Computed values

trigonal GdLuCu2Ge2 (space group P3m1) / DFT-r2SCAN / field gradient Vzz (Gd): -2.48 ×10²¹ V/m² / field gradient's asymmetry (Gd): 0.00 / quadrupole coupling size (Gd): 76.1 MHz / highest NQR line (Gd): 38.0 MHz / field gradient Vzz (Lu): -2.10 ×10²¹ V/m² / field gradient's asymmetry (Lu): 0.00
monoclinic Ba2SnIr3O12 (space group C2) / DFT-r2SCAN / field gradient Vzz (Ba): 3.57 ×10²¹ V/m² / field gradient's asymmetry (Ba): 0.77 / quadrupole coupling size (Ba): 20.4 MHz / highest NQR line (Ba): 11.1 MHz / field gradient Vzz (Sn): 7.13 ×10²¹ V/m² / field gradient's asymmetry (Sn): 0.54
tetragonal Y4CAsS2 (space group I4/mmm) / DFT-r2SCAN / field gradient Vzz (C): -1.56 ×10²¹ V/m² / field gradient's asymmetry (C): 0.00 / field gradient Vzz (As): 9.05 ×10²¹ V/m² / field gradient's asymmetry (As): 0.00 / quadrupole coupling size (As): 68.1 MHz / highest NQR line (As): 34.0 MHz
monoclinic Cs2YGaCl6 (space group P2_1/c) / r2SCAN+rVV10 / field gradient Vzz (Ga): 0.23 ×10²¹ V/m² / field gradient's asymmetry (Ga): 0.68 / quadrupole coupling size (Ga): 0.935 MHz / highest NQR line (Ga): 0.502 MHz
monoclinic CuAg2Zn3 (space group C2/m) / DFT-r2SCAN / field gradient Vzz (Cu): 0.67 ×10²¹ V/m² / field gradient's asymmetry (Cu): 0.04 / quadrupole coupling size (Cu): 3.54 MHz / highest NQR line (Cu): 1.77 MHz
orthorhombic TaRhGe (space group Pnma) / DFT-r2SCAN / field gradient Vzz (Ge): -1.70 ×10²¹ V/m² / field gradient's asymmetry (Ge): 0.26 / quadrupole coupling size (Ge): 8.04 MHz / highest NQR line (Ge): 1.33 MHz
monoclinic CsLiSi2O5 (space group P2_1) / DFT-r2SCAN / field gradient Vzz (Cs): 10.2 ×10²¹ V/m² / field gradient's asymmetry (Cs): 0.55 / quadrupole coupling size (Cs): 0.848 MHz / highest NQR line (Cs): 0.176 MHz / field gradient Vzz (Li): 0.25 ×10²¹ V/m² / field gradient's asymmetry (Li): 0.48
orthorhombic Nb2S2IBr (space group Imm2) / r2SCAN+rVV10 / field gradient Vzz (I): -17.0 ×10²¹ V/m² / field gradient's asymmetry (I): 0.15 / quadrupole coupling size (I): 283 MHz / highest NQR line (I): 84.6 MHz / field gradient Vzz (Br): -12.8 ×10²¹ V/m² / field gradient's asymmetry (Br): 0.06
tetragonal RbAmSe4 (space group P4/nbm) / r2SCAN+rVV10 / field gradient Vzz (Rb): -3.74 ×10²¹ V/m² / field gradient's asymmetry (Rb): 0.00 / quadrupole coupling size (Rb): 12.1 MHz / highest NQR line (Rb): 6.04 MHz / field gradient Vzz (Se): 51.4 ×10²¹ V/m² / field gradient's asymmetry (Se): 0.29
orthorhombic La2ZnGe6 (space group Cmce) / DFT-r2SCAN / field gradient Vzz (La): -3.99 ×10²¹ V/m² / field gradient's asymmetry (La): 0.57 / quadrupole coupling size (La): 19.9 MHz / highest NQR line (La): 4.11 MHz / field gradient Vzz (Zn): 2.85 ×10²¹ V/m² / field gradient's asymmetry (Zn): 0.82
monoclinic SrCaGe2O6 (space group C2/c) / DFT-r2SCAN / field gradient Vzz (Sr): 8.48 ×10²¹ V/m² / field gradient's asymmetry (Sr): 0.77 / quadrupole coupling size (Sr): 62.5 MHz / highest NQR line (Sr): 9.90 MHz / field gradient Vzz (Ca): -5.60 ×10²¹ V/m² / field gradient's asymmetry (Ca): 0.07
Ba3Pd2Au2Ge4 (space group Immm) / DFT-r2SCAN / field gradient Vzz (Pd): 7.92 ×10²¹ V/m² / field gradient's asymmetry (Pd): 0.06 / quadrupole coupling size (Pd): 126 MHz / highest NQR line (Pd): 37.9 MHz
rhombohedral CaPd4Al3 (space group R-3m) / DFT-r2SCAN / field gradient Vzz (Ca): -1.63 ×10²¹ V/m² / field gradient's asymmetry (Ca): 0.00 / quadrupole coupling size (Ca): 1.61 MHz / highest NQR line (Ca): 0.345 MHz
orthorhombic RbAc2AgS4 (space group Cmcm) / r2SCAN+rVV10 / field gradient Vzz (Rb): 1.21 ×10²¹ V/m² / field gradient's asymmetry (Rb): 0.04 / quadrupole coupling size (Rb): 3.91 MHz / highest NQR line (Rb): 1.95 MHz / field gradient Vzz (Ag): -2.54 ×10²¹ V/m² / field gradient's asymmetry (Ag): 0.70
orthorhombic ZrPd5Au6 (space group Cmmm) / DFT-r2SCAN / field gradient Vzz (Zr): -1.76 ×10²¹ V/m² / field gradient's asymmetry (Zr): 0.54 / quadrupole coupling size (Zr): 7.50 MHz / highest NQR line (Zr): 2.14 MHz
Fr2N2Br (space group C2/m) / r2SCAN+rVV10 / field gradient Vzz (Br): 1.26 ×10²¹ V/m² / field gradient's asymmetry (Br): 0.97 / quadrupole coupling size (Br): 9.43 MHz / highest NQR line (Br): 5.40 MHz
orthorhombic La4Rh3Ga (space group Pmm2) / DFT-r2SCAN / field gradient Vzz (Ga): 6.55 ×10²¹ V/m² / field gradient's asymmetry (Ga): 0.12 / quadrupole coupling size (Ga): 27.1 MHz / highest NQR line (Ga): 13.6 MHz
monoclinic Ag4CuTe3Se8 (space group C2/m) / DFT-r2SCAN / field gradient Vzz (Cu): 0.47 ×10²¹ V/m² / field gradient's asymmetry (Cu): 0.48 / quadrupole coupling size (Cu): 2.51 MHz / highest NQR line (Cu): 1.30 MHz
orthorhombic VSbS3 (space group Pnma) / r2SCAN+rVV10 / field gradient Vzz (V): 2.06 ×10²¹ V/m² / field gradient's asymmetry (V): 0.35 / quadrupole coupling size (V): 2.59 MHz / highest NQR line (V): 0.549 MHz / field gradient Vzz (Sb): -24.0 ×10²¹ V/m² / field gradient's asymmetry (Sb): 0.26
monoclinic Pd8Bi2Se (space group C2/m) / DFT-r2SCAN / field gradient Vzz (Bi): -14.8 ×10²¹ V/m² / field gradient's asymmetry (Bi): 0.36 / quadrupole coupling size (Bi): 151 MHz / highest NQR line (Bi): 24.8 MHz / field gradient Vzz (Se): -4.41 ×10²¹ V/m² / field gradient's asymmetry (Se): 0.54
tetragonal Ca2Ag4Zn3In (space group P-4m2) / DFT-r2SCAN / field gradient Vzz (Ca): 1.29 ×10²¹ V/m² / field gradient's asymmetry (Ca): 0.12 / quadrupole coupling size (Ca): 1.27 MHz / highest NQR line (Ca): 0.272 MHz / field gradient Vzz (In): -8.83 ×10²¹ V/m² / field gradient's asymmetry (In): 0.00
orthorhombic LaZr2Si4 (space group Immm) / DFT-r2SCAN / field gradient Vzz (La): -2.19 ×10²¹ V/m² / field gradient's asymmetry (La): 0.89 / quadrupole coupling size (La): 10.9 MHz / highest NQR line (La): 2.14 MHz / field gradient Vzz (Zr): -4.31 ×10²¹ V/m² / field gradient's asymmetry (Zr): 0.60
hexagonal Sc3CrAl3Si2 (space group P-62m) / DFT-r2SCAN / field gradient Vzz (Sc): -0.83 ×10²¹ V/m² / field gradient's asymmetry (Sc): 0.17 / quadrupole coupling size (Sc): 4.43 MHz / highest NQR line (Sc): 0.947 MHz / field gradient Vzz (Cr): -2.66 ×10²¹ V/m² / field gradient's asymmetry (Cr): 0.12
monoclinic Nb2NiSe6 (space group C2/m) / r2SCAN+rVV10 / field gradient Vzz (Ni): -8.81 ×10²¹ V/m² / field gradient's asymmetry (Ni): 0.20 / quadrupole coupling size (Ni): 34.5 MHz / highest NQR line (Ni): 17.4 MHz / field gradient Vzz (Nb): 3.57 ×10²¹ V/m² / field gradient's asymmetry (Nb): 0.71
orthorhombic LiTl2CoF6 (space group Immm) / r2SCAN+U / field gradient Vzz (Li): -0.058 ×10²¹ V/m² / field gradient's asymmetry (Li): 0.13 / quadrupole coupling size (Li): 0.056 MHz / highest NQR line (Li): 0.028 MHz / field gradient Vzz (Tl): -0.92 ×10²¹ V/m² / field gradient's asymmetry (Tl): 0.90
CuUO4 (space group P21/c) / r2SCAN+U / field gradient Vzz (Cu): -13.0 ×10²¹ V/m² / field gradient's asymmetry (Cu): 0.25 / quadrupole coupling size (Cu): 69.4 MHz / highest NQR line (Cu): 35.1 MHz
tetragonal Rh2TiIn (space group P4/mmm) / DFT-r2SCAN / field gradient Vzz (Rh): -4.09 ×10²¹ V/m² / field gradient's asymmetry (Rh): 0.00 / field gradient Vzz (Ti): 1.54 ×10²¹ V/m² / field gradient's asymmetry (Ti): 0.00 / quadrupole coupling size (Ti): 9.20 MHz / highest NQR line (Ti): 1.97 MHz
rhombohedral CaIr3Si7 (space group R-3c) / DFT-r2SCAN / field gradient Vzz (Ca): 1.84 ×10²¹ V/m² / field gradient's asymmetry (Ca): 0.00 / quadrupole coupling size (Ca): 1.82 MHz / highest NQR line (Ca): 0.389 MHz
orthorhombic SrRu2GeN (space group Cmcm) / DFT-r2SCAN / field gradient Vzz (N): -2.14 ×10²¹ V/m² / field gradient's asymmetry (N): 0.61 / quadrupole coupling size (N): 1.06 MHz / highest NQR line (N): 0.957 MHz
monoclinic Ta5W (space group C2/m) / DFT-r2SCAN / field gradient Vzz (W): 3.92 ×10²¹ V/m² / field gradient's asymmetry (W): 0.23
orthorhombic PdTe2 (space group Pnnm) / r2SCAN+rVV10 / field gradient Vzz (Pd): 1.51 ×10²¹ V/m² / field gradient's asymmetry (Pd): 0.36 / quadrupole coupling size (Pd): 24.0 MHz / highest NQR line (Pd): 7.04 MHz / field gradient Vzz (Te): 33.0 ×10²¹ V/m² / field gradient's asymmetry (Te): 0.57
Na2CaUSe4 (space group P2/m) / r2SCAN+rVV10 / field gradient Vzz (Ca): 0.66 ×10²¹ V/m² / field gradient's asymmetry (Ca): 0.43 / quadrupole coupling size (Ca): 0.647 MHz / highest NQR line (Ca): 0.136 MHz